{"formula": "LaBa2F7", "sg": "P2_1/c", "xc": "r²SCAN shifted to the HSE06 gap", "refractive index at 589 nm in a direction 4° from the a axis": 1.55, "index of refraction along b at a wavelength of 589 nm": 1.57, "n (λ = 589 nm, E nearly ⊥ ab)": 1.57}
{"formula": "Ca2HfTaP4", "sg": "P2/m", "xc": "r2SCAN meta-GGA", "44 component of the elastic stiffness tensor in Voigt notation [GPa]": 80.8, "55 component of the elastic stiffness tensor in Voigt notation [GPa]": 80.9, "66 component of the elastic stiffness tensor in Voigt notation [GPa]": 68.9, "15 component of the elastic stiffness tensor in Voigt notation [GPa]": -26.7, "25 component of the elastic stiffness tensor in Voigt notation [GPa]": 27.0, "35 component of the elastic stiffness tensor in Voigt notation [GPa]": 0.0}
{"formula": "Nb2VPd", "sg": "P4/mmm", "xc": "r2SCAN meta-GGA", "density of states at the Fermi energy [per eV per atom]": 1.05}
{"formula": "CsCl-type quicklime", "xc": "r2SCAN meta-GGA", "nearest-neighbour bond length d(Ca–O) [Å]": 2.51}